First-principles data

Task: estimate the r2SCAN meta-GGA result for an YPd₂Cu₂Ag(110) slab [Imm2].
Answer: workfunction 4.4 eV

Q: What does r2SCAN meta-GGA give for a Sc₆S₅(001) slab [C2/m] (terminated by a half-occupied layer of S over 3 Sc)?
A: The workfunction is 4.3 eV.